r2SCAN gives orthorhombic Mg2MnPd5 [Pbam] a largest atom-resolved magnetic moment of 4.12 μB, a volume magnetization μ0M of 0.00 T, an abs(P(EF)) of 0.00 % and an energy change from FM to the most stable non-FM ordering of -19 meV per magnetic atom.

r2SCAN gives tetragonal HfMn2W [P4/mmm] an atomic volume of 14 A^3/atom.

r2SCAN with spin–orbit coupling gives BaSn2 [P-3m1] (remark: The undoped crystal's own electrons and holes change the coefficient by 10 μV/K or more up to 10¹⁹ per cm³ at 300 K, up to 10²⁰ at 600 K and up to 10²⁰ at 900 K, and the second set's often at heavier doping and lower temperature too. Those values, of which some even have their sign reversed, hang on the overlap, and on giving electrons and holes the same relaxation time. r2SCAN can close a real gap. HSE06 gives these bands no gap) an intrinsic carrier density at room temperature of 1.3e+19 per cm³, an intrinsic carrier density at 600 K of 3.8e+19 per cm³ and an intrinsic carrier density at 900 K of 7.6e+19 per cm³.

HSE06 predicts that K2TeO3 [P-3] has a calculated Eg (direct) of 4.98 eV.

BEEF-vdW predicts that V4Cr [R-3m] has an atomic volume of 13 A^3/atom.

PBEsol predicts that BeMg3S2Se2 [R3m] (-2.25% biaxial strain in the (10-10) plane, other dimensions held) (remark: doubtful) has a CBM effective mass of 0.25 m0.

r2SCAN predicts that Mn2FePt [I-4m2] has an atomic volume of 14 A^3/atom.

r2SCAN with HSE06 band edges gives aluminum on the magnesium site (Al(Mg)) in orthorhombic CdMg2S3 [Fdd2] (Wyck. 8a, frac. coords. 0 0 0) a charge-state transition level (+/0) referenced to the VBM of 3.50 eV and a charge-state transition level (+/0) under the CBM of 0.07 eV.

HSE06 with spin–orbit coupling gives electron carriers in tetragonal Bi2FePdZr2 [I-42d] a Seebeck coefficient at room temperature and a carrier concentration of 1e+18 cm⁻³ of -520 uV/K, a Seebeck coefficient at room temperature and a carrier concentration of 1e+19 cm⁻³ of -325 uV/K, a Seebeck coefficient at room temperature and a carrier concentration of 1e+20 cm⁻³ of -149 uV/K and a Seebeck coefficient at room temperature and a carrier concentration of 1e+21 cm⁻³ of -55 uV/K.

r2SCAN with spin–orbit coupling predicts that tetragonal CoGeNiTi [I-4m2] has an orbital magnetic moment of cobalt with spins along c of 0.037 μB, an orbital magnetic moment of nickel with spins along c of 0.022 μB, an orbital moment of Ti for a-axis magnetisation of -0.007 μB and an orbital moment of Ni for a-axis magnetisation of 0.011 μB.

r2SCAN+rVV10 predicts that wurtzite MgSe(10-10) surface [P63mc] (MgSe termination above MgSe) has an occupied surface-state energy referenced to the valence band top of 0.21 eV and an isotropic part of the surface stress tensor (positive for tension) of 0.0 N/m.

HSE06 predicts that stannite-type CuGaS4Zn2 has a calculated Eg (direct) of 2.58 eV, a calculated band gap with SOC of 2.57 eV, a mass density of 4.18 g/cc and a ΔE vs. competing phases of 2 meV/atom.